Calculated properties

Compound & Space group & Method & Remark & Result \\
\hline
Nb3MoAl2C2 (niobium molybdenum aluminum carbide) & P3m1 & r2SCAN & - & conventional cell volume 113.7 Å³; number of formula units Z 1; volume per atom 14.21 Å³ \\
CoTeMoO6 & P21212 & r²SCAN+rVV10 & not the ground state & conventional cell volume (18 atoms) 229.8 Å³ \\